DFT results

CS2 (space group #205) / SCAN+rVV10 / conventional cell volume 305.9 Å³ / number of formula units Z 4
AgPd(IO3)3 (space group #2) / HSE06+D3 / unit cell volume 423.9 Å³ / number of atoms in the cell 28
Sb2Se3 (space group #62) / PBE+D3(BJ) / unit cell volume 526.9 Å³ / number of atoms in the cell 20 / volume per atom 26.35 Å³
RbMgCd3Sb3 (space group Pmm2) / r2SCAN+rVV10 / unit-cell volume (8 atoms) 246.0 Å³
NbIr3Al2 (space group #123) / MACE-MPA-0 (machine-learned potential) / unit cell volume (6 atoms) 86.82 Å³
Hf2SnGeO8 (space group C2/m) / PBEsol / unit-cell volume 252.4 Å³ / number of atoms in the cell 24 / volume per atom 10.52 Å³
SrZn15SeS15 (space group Pmc21) / r2SCANh / cell volume V (Z = 2) 1314 Å³ / volume per atom 20.53 Å³
Pb18Ti5TeO36 (space group Cm) / r2SCAN+rVV10 / volume of the conventional unit cell 1890 Å³ / number of formula units Z 2
CdSb (space group #61) / LAK / unit cell volume 512.6 Å³ / number of atoms in the cell 16 / volume per atom 32.04 Å³
SnGe4Si7 (space group Cm) / PBEsol / unit cell volume 525.3 Å³ / number of formula units Z 2 / volume per atom 21.89 Å³
Ni12AlSi3 (space group #123) / PBEsol / volume of the unit cell 167.9 Å³ / number of formula units Z 1
Pd4SnTe (space group Cmcm) / r2SCAN / unit cell volume (24 atoms) 429.1 Å³ / volume per atom 17.88 Å³